First-principles data

formula	symmetry	system	method	result
CaCu3Si4O12	Im-3	-	r2SCAN meta-GGA	incompressibility 277 GPa
orthorhombic Rb<sub>2</sub>Ni<sub>3</sub>Se<sub>4</sub>	Fmmm	-	r²SCAN+rVV10	mass density 5.10 g/cm3; cohesion energy 3.77 eV per atom
monoclinic Zr<sub>2</sub>I<sub>3</sub>Br	P2<sub>1</sub>/m	-	r²SCAN+rVV10	theoretical band gap 0.19 eV
cubic CaMg	Pm-3m	no spin	DFT (PBE)	rigidity modulus 13 GPa; Young's modulus of elasticity 33 GPa